DFT results

r²SCAN predicts that Ni5Ga3/InP(001) has an interfacial energy σ of 0.74 J/m².
r²SCAN predicts that GaZn3Sc2 (Pmm2, no. 25) has a g(EF) of 0.51 per eV per atom.
r²SCAN gives ZrRh2Ba3O9 (P6_3/mmc, no. 194) a u_rms of Ba along c at 298 K of 0.093 Å, a root mean square atomic displacement (Ba, ⊥ c, 298 K) of 0.082 Å, a u_rms of Rh along c at 298 K of 0.052 Å, a root mean square atomic displacement (Rh, ⊥ c, 298 K) of 0.056 Å, a u_rms of Zr along c at 298 K of 0.056 Å and a root mean square atomic displacement (Zr, ⊥ c, 298 K) of 0.059 Å.
strained cells' levels (r2SCAN, without spin-orbit coupling) gives CaMgZnAs2 (P3m1) (temperature: 900, bands: hse06, carriers: electrons, doping: 19) an electron DP constant of 3.7 eV.